Computed values

Q: What does DFT (r2SCAN) give for ScInN2 (space group P3m1) (external pressure of 8 GPa)?
A: The ΔV/V is -5.454 %.

Q: What does DFT (r2SCAN) give for layered LiMoO2 (space group R-3m) (external pressure of 4 GPa)?
A: The ΔV/V is -2.134 %.